DFT results

* Bi12RuO20 (I23): r²SCAN shifted to the HSE06 gap absorption coefficient at 589 nm from direct transitions 0.95 per μm, η_max of an ideal 0.5 μm thick solar cell (direct transitions only) 19.8 %
* TiMnIrGe (F-43m): r²SCAN shifted to the HSE06 gap absorption coefficient at 589 nm from direct transitions 4.1 per μm, η_max of an ideal 0.5 μm thick solar cell (direct transitions only) 12.0 %
* half-Heusler ZrIrSb: r²SCAN shifted to the HSE06 gap absorption coefficient at 589 nm from direct transitions 0.00 per μm, η_max of an ideal 0.5 μm thick solar cell (direct transitions only) 10.7 %
* AlTi4Te8 (F-43m): r²SCAN+rVV10 shifted to the HSE06 gap absorption coefficient at 589 nm from direct transitions 30 per μm, η_max of an ideal 0.5 μm thick solar cell (direct transitions only) 17.2 %
* K3TaPo4 (I-43m): r²SCAN shifted to the HSE06 gap + SOC absorption coefficient at 589 nm from direct transitions 16 per μm, η_max of an ideal 0.5 μm thick solar cell (direct transitions only) 31.7 %
* Ba4SiAs4 (P-43n): r²SCAN+rVV10 shifted to the HSE06 gap absorption coefficient at 589 nm from direct transitions 18 per μm, η_max of an ideal 0.5 μm thick solar cell (direct transitions only) 29.0 %
* Sn2Ta2O7 (Fd-3m): r²SCAN shifted to the HSE06 gap absorption coefficient at 589 nm from direct transitions 0.00 per μm, η_max of an ideal 0.5 μm thick solar cell (direct transitions only) 12.3 %
* LaMn3Rh4O12 (Im-3): r²SCAN+U shifted to the HSE06 gap absorption coefficient at 589 nm from direct transitions 0.00 per μm, η_max of an ideal 0.5 μm thick solar cell (direct transitions only) 12.1 %
* spinel CoRh2S4: r²SCAN shifted to the HSE06 gap absorption coefficient at 589 nm from direct transitions 81 per μm, η_max of an ideal 0.5 μm thick solar cell (direct transitions only) 27.9 %
* NaLiMgSi (F-43m): r²SCAN shifted to the HSE06 gap absorption coefficient at 589 nm from direct transitions 10 per μm, η_max of an ideal 0.5 μm thick solar cell (direct transitions only) 2.1 %
* PtIn6Si2O9 (Fm-3m): r²SCAN shifted to the HSE06 gap absorption coefficient at 589 nm from direct transitions 0.00 per μm, η_max of an ideal 0.5 μm thick solar cell (direct transitions only) 7.5 %
* double perovskite Ba2ErRuO6: r²SCAN shifted to the HSE06 gap absorption coefficient at 589 nm from direct transitions 0.00 per μm, η_max of an ideal 0.5 μm thick solar cell (direct transitions only) 5.9 %
* ordered Cd0.75Zn0.25S (P-43m): r²SCAN shifted to the HSE06 gap absorption coefficient at 589 nm from direct transitions 0.00 per μm, η_max of an ideal 0.5 μm thick solar cell (direct transitions only) 15.1 %